DFT results

## TbRuGe [Pnma]
r²SCAN results
mean Bader basin volume (Tb): 16.7 Å³
mean Bader basin volume (Ru): 20.8 Å³
mean Bader basin volume (Ge): 18.5 Å³

## K5Na3Mo4O16 [P1], interstitial Na, in the growth that favours it most
r2SCAN with HSE06 band edges results
remark: further charges may be stable
formation energy with Fermi level at valence band top (charge +1): -3.46 eV
formation energy with Fermi level at valence band top (charge 0): 0.54 eV

## Ba3SrMo4O16 [P1]
r²SCAN results
largest longitudinal e: 0.08 C/m²
largest longitudinal d: 1.7 pC/N
largest shear d: 2.9 pC/N
size of hydrostatic d: 0.1 pC/N
largest longitudinal g: 20.2 mV m/N
largest thickness coupling k2: 0.1 %

## V2Fe2PtNi3 [I4mm]
LDA results
remark: doubtful: it includes the strain energy of another functional's geometry
formation energy: -0.2 eV/atom

## AuIr2La4 [R-3m, no. 166]
r2SCAN+rVV10 results
states at Fermi level with spin-orbit coupling: 0.80 per eV per atom

## Sc3Rh4Ga8 [Fm-3m]
r²SCAN results
states at the Fermi level: 0.37 per eV per atom

## MgIr3Al2 [Cmmm]
r²SCAN results
nearest neighbours (Ir–Al): 2.58 Å
nearest neighbours (Mg–Ir): 2.62 Å

## ZnCaGe [P6_3/mmc, no. 194]
r²SCAN results
volume: 22 Å³/atom

## La2AgO4 [I4/mmm], (102) surface
r²SCAN results
surface energy: 1.0 J/m2

## ZnRh2Ni5 [Fmmm, no. 69]
r²SCAN results
elastic constant (C44): 124 GPa
elastic constant (C55): 53.8 GPa
elastic constant (C66): 139 GPa

## Ni2PdPtFe4 [Cmmm, no. 65], at 5 gigapascals
LDA results
volume: 11 Å³/atom

## Al3Cu2IrY3 [P-62m, no. 189]
r²SCAN results
states at Fermi level with spin-orbit coupling: 0.88 per eV per atom
cohesive energy with spin-orbit coupling: 4.76 eV/atom

## Al3PdLa [I-4m2, no. 119]
r²SCAN results
quadrupole coupling size (Pd): 52.7 MHz
highest NQR line (Pd): 15.8 MHz

## BaSnF6 (barium hexafluorostannate) [Fm-3m, no. 225], (001) surface, d_slab = 9.1 Å
PBEsol results
surface ionization energy: 9.0 eV

## SnTiZnMgO6 [R3, no. 146]
SG4 results
mean electronic relative permittivity: 4.814
long-wavelength refractive index (mean over directions): 2.194
birefringence (extraordinary less ordinary index): -0.208

## RbC2N3 [P2_1/c, no. 14]
r2SCAN + spin-orbit coupling results
valence spin splitting: 0.00 meV
valence spin splitting coefficient α: 0.00 eV Å
conduction spin splitting: 0.00 meV
conduction spin splitting coefficient α: 0.00 eV Å

## glassy Te47.7Ge29Se14.3Si9
a learned potential results
density: 4.800 g/cm³
number density: 30.186 atoms/nm³
mean coordination: 2.813

## Ta2CoIrSn2 [Pm], 193Ir Mössbauer spectrum
r²SCAN results
mean isomer shift against Ir metal: 1.28 mm/s

## ordered GaSb0.5P0.5 [P-4m2, no. 115]
r2SCAN+rVV10 results
vibrational free energy (50 K): 35 meV/atom
vibrational free energy (100 K): 31 meV/atom
vibrational free energy (200 K): 14 meV/atom
vibrational free energy (298 K): -15 meV/atom
vibrational free energy (600 K): -143 meV/atom
vibrational free energy (1000 K): -373 meV/atom

## Mg2Cs2Te3 [C2/m, no. 12]
r2SCAN+rVV10 results
electron density of states mass: 0.27 m_e
effective density of conduction states at 300 K: 3.5e+18 per cm³
distance to the next conduction band: 0.56 eV
hole mass: 1.4 m_e
hole density of states mass: 2.3 m_e
effective density of valence states at 300 K: 8.9e+19 per cm³

## Ni2In3–AlGaN2(000-1) interface
r²SCAN results
interface energy: 2.13 J/m²

## glassy Se50Te45Ge5
r2SCAN+rVV10 results
remark: a learned potential made the glass; this method failed its lab check; its conductivities tend to be low
Allen-Feldman thermal conductivity at 300 K: 0.133 W/(m K)
thermal diffusivity at 300 K: 0.111 mm²/s

## Sn2MgBa3 [Ibam, no. 72]
HSE06 results
computed band gap: 0.6 eV

## Bi4Ba8O17 [P1, no. 1]
r²SCAN results
electrons per atom (filled shells, O 2p): 5.2
band centre from the valence band top (filled shells, O 2p): -2.24 eV